Computed values

AlxGa1−xAs (x = 0.5)–GaP1−xSbx (x = 0.3125) heterointerface, strained to GaAs0.8125P0.1875 (001); HSE06 + SOC; electron barrier from the first layer into the second: 0.053 eV; hole barrier from the first layer into the second: -0.468 eV; calculated first layer's gap: 1.890 eV; calculated second layer's gap: 1.475 eV
ZnS1−xSex (x = 0.9375)–Ge heterointerface, strained to Ge (110); HSE06 + SOC (remark: this method failed a lab check: barrier for electrons); electron barrier from the first layer into the second: -0.0350 eV
Zn0.875Mg0.125S/ZnS on ZnS0.9375Se0.0625(001); HSE06 + SOC; electron barrier from the first layer into the second: 0.020 eV; hole barrier from the first layer into the second: -0.127 eV; calculated first layer's gap: 3.470 eV; calculated second layer's gap: 3.363 eV
In0.0625Al0.9375As0.6875P0.3125–Ge heterointerface, strained to Ge (110); HSE06 + SOC (remark: this method failed a lab check: barrier for electrons); electron barrier from the first layer into the second: 0.019 eV
InxGa1−xSb (x = 0.375)–InAs1−xSbx (x = 0.5) heterointerface, strained to In0.4375Al0.5625Sb (001); HSE06 + SOC (remark: a layer has next to no gap); electron barrier from the first layer into the second: -0.336 eV; hole barrier from the first layer into the second: 0.242 eV; calculated first layer's gap: 0.143 eV; calculated second layer's gap: 0.048 eV
GaSb–AlxGa1−xSb (x = 0.1875) heterointerface, strained to GaSb (001); HSE06 + SOC; electron barrier from the first layer into the second: 0.127 eV; hole barrier from the first layer into the second: 0.084 eV; calculated first layer's gap: 0.589 eV; calculated second layer's gap: 0.800 eV
β-(AlxGa1−x)2O3 (x = 0.625)–β-(AlxGa1−x)2O3 (x = 0.75) heterointerface, strained to β-Al1.25Ga0.75O3 (001); a dielectric-dependent hybrid + SOC; electron barrier from the first layer into the second: 0.184 eV; calculated first layer's gap: 6.701 eV; calculated second layer's gap: 6.972 eV
InxAl1−xAs (x = 0.8125)–GaSb heterointerface, strained to GaSb (001); HSE06 + SOC; electron barrier from the first layer into the second: 0.659 eV; hole barrier from the first layer into the second: -0.617 eV; calculated first layer's gap: 0.548 eV; calculated second layer's gap: 0.589 eV
β-(AlxGa1−x)2O3 (x = 0.125)–β-Al1.25In0.5Ga0.25O3 heterointerface, strained to β-Al1.25In0.5Ga0.25O3 (−201); a dielectric-dependent hybrid + SOC; electron barrier from the first layer into the second: 0.523 eV; calculated first layer's gap: 5.119 eV; calculated second layer's gap: 5.589 eV